| Compound | Symmetry | Case | Functional | Result |
|---|---|---|---|---|
| Ga₂Pd₄ScY | P6̄m2 | - | r²SCAN | L* value 70; color coordinate a* 16; CIE 1976 b* coordinate -3; chroma C* 16 |
| NpAuKTe₃ | Cmcm | - | r2SCAN+rVV10 | electric field gradient Vzz at K -0.122 ×10²¹ V/m²; η of the EFG at K 0.41; K quadrupolar coupling constant CQ (absolute value) 0.178 MHz; highest-frequency K NQR line 0.091 MHz |
| LaAu3In4 | P4/mmm | - | r²SCAN | superconducting transition temperature for μ* = 0.10 1.4 K; superconducting transition temperature for μ* = 0.16 0.53 K |
| Bi₂BaS₃O₃ | Cm | - | TASK | CBM effective mass 0.35 m0 |
| Ta₂Ba₂O₇ | Imma | hole carriers | HSE06 with spin–orbit coupling | Seebeck coefficient S at T = 600 K and doping concentration 1e+18 cm⁻³ 742 uV/K; Seebeck coefficient S at T = 600 K and doping concentration 1e+19 cm⁻³ 544 uV/K; Seebeck coefficient S at T = 600 K and doping concentration 1e+20 cm⁻³ 346 uV/K; Seebeck coefficient S at T = 600 K and doping concentration 1e+21 cm⁻³ 152 uV/K |
| Bi₂CaO₄ | C2/m | - | HSE | clamped-ion dielectric permittivity ε(∞) 4.35; real part of the refractive index 2.08; optical anisotropy Δn 0.344; electronic zero-frequency reflectivity R(0) 0.124; optical polarizability 15.3 Å³ per formula unit |
| HgGdRbTe₃ | Cmcm | - | r2SCAN+rVV10 shifted to the HSE06 gap | long-wavelength refractive index 2.72; clamped-ion dielectric permittivity ε(∞) 7.41; refractive index at a wavelength of 589 nm 3.17; long-wavelength birefringence 0.228; birefringence at a wavelength of 589 nm 0.367; optical absorption edge at 1 μm⁻¹ (direct transitions only) 1.87 eV |
| Bi₂TbO₄Br | P4/mmm | Br(O), in the growth that favours it most | r2SCAN with HSE06 band edges | E_form (EF at midgap) 2.07 eV |
| LiP₄N₇ | Pmn2₁ | - | r²SCAN | mean net atomic charge of Li from Bader analysis 0.91 e; mean net atomic charge of P from Bader analysis 3.63 e; mean net atomic charge of N from Bader analysis -2.21 e |
| Pt₄PdBa₂As₃ | P4̄m2 | - | r²SCAN | DOS at EF 0.50 per eV per atom |
| GaRbCl₄ | Pnma | - | r2SCAN with spin–orbit coupling | hole-band spin splitting 0.00 meV; valence-band spin-splitting coefficient α 0.00 eV Å; conduction-band spin splitting Δc 0.00 meV; conduction band spin splitting parameter αc 0.00 eV Å |
| P63/mmc Zr(10-10) on R-3m RbYS2(10-11) | - | - | r2SCAN+rVV10 | minimum atom–atom distance between film and substrate 2.61 Å; interfacial dipole 1.80 eV |